Task: estimate the r²SCAN with HSE06 band edges result for Ta at the Ti position in orthorhombic BaTiO3 (barium titanium oxide) (C2221) (Wyckoff site 4a, x = 0.03, y = 0, z = 0) (remark: further charges may be stable).
Answer: unpaired electrons (charge +1) 0.00 and unpaired electrons (charge 0) 1

Q: What does r²SCAN with HSE06 band edges give for the H vacancy in orthorhombic Ba(OH)Br (barium hydroxide bromide) (Pnma)?
A: The unpaired electrons (charge +1) is 2, the unpaired electrons (charge 0) is 1 and the unpaired electrons (charge -1) is 0.00.

Task: estimate the r²SCAN with HSE06 band edges result for F on Se's site in BaB2Se6 (Cmce) (site 16g at 0.21 0.19 0.59).
Answer: unpaired electrons (charge +1) 0.00, unpaired electrons (charge 0) 1 and unpaired electrons (charge -1) 0.00

Q: What does r²SCAN with HSE06 band edges give for In on Ca's site in Ca3In2Si3O12 (Ia-3d)?
A: The unpaired electrons (charge +1) is 0.00, the unpaired electrons (charge 0) is 1 and the unpaired electrons (charge -1) is 0.00.

Task: estimate the r²SCAN with HSE06 band edges result for Al at the Ge position in tetragonal Ba2ZnGe2O7 (P-421m).
Answer: unpaired electrons (charge +1) 0.00, unpaired electrons (charge 0) 1 and unpaired electrons (charge -1) 0.00

Task: estimate the r²SCAN with HSE06 band edges result for Cr at the Mg position in alpha-magnesium silver antimonide (remark: further charges may be stable).
Answer: unpaired electrons (charge 0) 4

Q: What does r²SCAN with HSE06 band edges give for N at the O position in monoclinic Cd2(SO4)(OH)2 (C2/c) (8f site, fractional coordinates 0.11, 0.42, 0.41)?
A: The unpaired electrons (charge +1) is 2, the unpaired electrons (charge 0) is 1 and the unpaired electrons (charge -1) is 0.00.

Task: estimate the r²SCAN+rVV10 with HSE06 band edges result for antisite Te on the Cd sublattice in orthorhombic HgCdTe2 (Pmn21).
Answer: unpaired electrons (charge +2) 0.00, unpaired electrons (charge +1) 1 and unpaired electrons (charge 0) 0.00

Task: estimate the r²SCAN with HSE06 band edges result for O vacancy in Y6WO12 (R-3) (site 18f at 0.03 0.22 0.4) (remark: further charges may be stable).
Answer: unpaired electrons (charge +2) 0.00 and unpaired electrons (charge +1) 1

Q: What does r²SCAN with HSE06 band edges give for the Ba vacancy in orthorhombic Ba3Sr4O7 (Immm) (lattice site 4i, frac. coords [0, 0, 0.15]) (remark: further charges may be stable)?
A: The unpaired electrons (charge 0) is 0.00, the unpaired electrons (charge -1) is 1 and the unpaired electrons (charge -2) is 0.00.

Task: estimate the r²SCAN+rVV10 with HSE06 band edges result for N on Se's site in Sb4(P2Se6)3 (P21/c) (site 4e at 0.13 0.15 0.06) (remark: further charges may be stable).
Answer: unpaired electrons (charge 0) 1 and unpaired electrons (charge -1) 0.00

Task: estimate the r²SCAN with HSE06 band edges result for the Be vacancy in alpha-beryllia (remark: further charges may be stable).
Answer: unpaired electrons (charge -1) 1 and unpaired electrons (charge -2) 0.00

Q: What does r²SCAN with HSE06 band edges give for N at the O position in xenotime yttrium orthophosphate (I41/amd)?
A: The unpaired electrons (charge +1) is 2, the unpaired electrons (charge 0) is 1 and the unpaired electrons (charge -1) is 0.00.

Task: estimate the r²SCAN with HSE06 band edges result for Sc vacancy in Ni2Sc2O7 (Fd-3m).
Answer: unpaired electrons (charge -3) 0.00

Task: estimate the r²SCAN with HSE06 band edges result for C at the O position in orthorhombic BeSeO3·H2O (P212121) (Wyckoff site 4a, x = 0.21, y = 0.83, z = 0.88).
Answer: unpaired electrons (charge -2) 0.00

Task: estimate the r²SCAN with HSE06 band edges result for the Se vacancy in cubic RhSbSe (P213).
Answer: unpaired electrons (charge +2) 0.00, unpaired electrons (charge +1) 1 and unpaired electrons (charge 0) 0.00

Task: estimate the r²SCAN with HSE06 band edges result for W at the Nb position in triclinic Sc11Nb3O24 (P1) (Wyckoff site 1a, x = 0.61, y = 0.08, z = 0.78) (remark: further charges may be stable).
Answer: unpaired electrons (charge +1) 0.00 and unpaired electrons (charge 0) 1

Task: estimate the r²SCAN+rVV10 with HSE06 band edges result for Fe at the Pb position in rock-salt lead sulphide.
Answer: unpaired electrons (charge +1) 5 and unpaired electrons (charge 0) 4

Q: What does r²SCAN with HSE06 band edges give for Sr at the K position in rhombohedral K7BaY2B15O30 (R32) (Wyckoff 9d, x = 0.49, y = 0, z = 0) (remark: further charges may be stable)?
A: The unpaired electrons (charge +1) is 0.00 and the unpaired electrons (charge 0) is 1.

Task: estimate the r²SCAN with HSE06 band edges result for Ca vacancy in Ca2ThSi8O20 (I422) (remark: further charges may be stable).
Answer: unpaired electrons (charge -1) 1 and unpaired electrons (charge -2) 0.00

Q: What does r²SCAN+rVV10 with HSE06 band edges give for S on P's site in SrPTe3 (P21/c)?
A: The unpaired electrons (charge +1) is 0.00, the unpaired electrons (charge -1) is 0.00, the unpaired electrons (charge -2) is 1 and the unpaired electrons (charge -3) is 0.00.

Task: estimate the r²SCAN with HSE06 band edges result for N at the Se position in monoclinic Cu2ZnSiSe2S2 (C2) (remark: further charges may be stable).
Answer: unpaired electrons (charge 0) 1 and unpaired electrons (charge -1) 0.00

Task: estimate the r²SCAN with HSE06 band edges result for Mo on V's site in YVO4 (I41/amd) (remark: further charges may be stable).
Answer: unpaired electrons (charge +1) 0.00 and unpaired electrons (charge 0) 1

Q: What does r²SCAN with HSE06 band edges give for La at the Sr position in double perovskite Sr2InTaO6?
A: The unpaired electrons (charge +1) is 0.00, the unpaired electrons (charge 0) is 1 and the unpaired electrons (charge -1) is 0.00.